{"formula": "NaAcS2", "sg": "I41/amd", "case": "at 300 K", "xc": "r²SCAN+rVV10", "lattice thermal conductivity (κl) along [100] [W/mK]": 2.4, "b-axis lattice thermal conductivity [W/mK]": 2.4, "lattice thermal conductivity along [001] [W/mK]": 1.5}
{"formula": "In2 O6 V1 Zn1", "sg": "P1, triclinic", "case": "T = 600 K", "xc": "r²SCAN+U", "lattice thermal conductivity (κl) along [100] [W/mK]": 3.0, "b-axis lattice thermal conductivity [W/mK]": 3.0, "lattice thermal conductivity along [001] [W/mK]": 2.9}
{"formula": "Mn2SnO4", "sg": "Imma", "case": "at 300 K", "xc": "r²SCAN+U", "lattice heat conductivity [W/mK]": 14, "κL (isotopically pure) [W/mK]": 14, "lattice contribution to the thermal conductivity with 100 nm grains [W/mK]": 6.7, "lattice thermal diffusivity [mm²/s]": 5.2, "CV/V [MJ/(m³ K)]": 2.63, "mode-heat-capacity-weighted average anharmonic linewidth as a percentage of frequency": 1.7}
{"formula": "As2 Ba2 Co1 O8", "sg": "P-1, triclinic", "case": "T = 600 K", "xc": "r²SCAN+U", "lattice heat conductivity [W/mK]": 1.2, "κL (isotopically pure) [W/mK]": 1.2, "lattice contribution to the thermal conductivity with 100 nm grains [W/mK]": 1.0, "lattice thermal diffusivity [mm²/s]": 0.50, "CV/V [MJ/(m³ K)]": 2.32, "mode-heat-capacity-weighted average anharmonic linewidth as a percentage of frequency": 7.9}
{"formula": "Bi2 Cu1 O6 Pt1", "sg": "P21/c, monoclinic", "case": "T = 300 K", "xc": "DFT (r2SCAN)", "lattice thermal conductivity (κl) along [100] [W/mK]": 7.4, "b-axis lattice thermal conductivity [W/mK]": 5.5, "lattice thermal conductivity along [001] [W/mK]": 4.9}
{"formula": "Ge1 N4 Sn1 Zn2", "sg": "I-4, tetragonal", "case": "T = 600 K", "xc": "DFT (r2SCAN)", "lattice heat conductivity [W/mK]": 20, "κL (isotopically pure) [W/mK]": 21, "lattice contribution to the thermal conductivity with 100 nm grains [W/mK]": 9.5, "lattice thermal diffusivity [mm²/s]": 6.5, "CV/V [MJ/(m³ K)]": 3.06, "mode-heat-capacity-weighted average anharmonic linewidth as a percentage of frequency": 1.4}
{"formula": "CsAuS3", "sg": "C2/c", "case": "at 300 K", "xc": "r²SCAN+rVV10", "lattice thermal conductivity (κl) along [100] [W/mK]": 1.3, "b-axis lattice thermal conductivity [W/mK]": 0.43, "lattice thermal conductivity along [001] [W/mK]": 0.90}
{"formula": "In3 S5 Tl1", "sg": "C2/m, monoclinic", "case": "T = 300 K", "xc": "DFT (r2SCAN)", "lattice heat conductivity [W/mK]": 0.73, "κL (isotopically pure) [W/mK]": 0.73, "lattice contribution to the thermal conductivity with 100 nm grains [W/mK]": 0.68, "lattice thermal diffusivity [mm²/s]": 0.46, "CV/V [MJ/(m³ K)]": 1.59, "mode-heat-capacity-weighted average anharmonic linewidth as a percentage of frequency": 5.9}
{"formula": "Eu1 Li1 P1 S4", "sg": "I41/acd, tetragonal", "case": "T = 300 K", "xc": "DFT (r2SCAN)", "lattice thermal conductivity (κl) along [100] [W/mK]": 1.3, "b-axis lattice thermal conductivity [W/mK]": 1.3, "lattice thermal conductivity along [001] [W/mK]": 0.97}
{"formula": "Ba1 Mn1 O6 Pt1", "sg": "P312, trigonal", "case": "T = 300 K", "xc": "DFT (r2SCAN)", "lattice thermal conductivity (κl) along [100] [W/mK]": 7.5, "b-axis lattice thermal conductivity [W/mK]": 7.5, "lattice thermal conductivity along [001] [W/mK]": 3.2}
{"formula": "Hf3SnO8", "sg": "P2", "case": "at 300 K", "xc": "DFT (r2SCAN)", "lattice thermal conductivity (κl) along [100] [W/mK]": 13, "b-axis lattice thermal conductivity [W/mK]": 8.5, "lattice thermal conductivity along [001] [W/mK]": 13}
{"formula": "BeO", "sg": "P42/mnm", "case": "at 600 K", "xc": "DFT (r2SCAN)", "lattice heat conductivity [W/mK]": 73, "κL (isotopically pure) [W/mK]": 74, "lattice contribution to the thermal conductivity with 100 nm grains [W/mK]": 50, "lattice thermal diffusivity [mm²/s]": 15, "CV/V [MJ/(m³ K)]": 4.79, "mode-heat-capacity-weighted average anharmonic linewidth as a percentage of frequency": 0.95}